* LaZnC (C2/m): DFT (r2SCAN) bulk modulus B 61.5 GPa
* Sc₃TaO₇ (C222₁): DFT (r2SCAN) bulk modulus B 160 GPa
* LaVOS2 (C2/m): DFT (r2SCAN) bulk modulus B 109 GPa
* SrTiAsF (P4/nmm): DFT (r2SCAN) bulk modulus B 66.3 GPa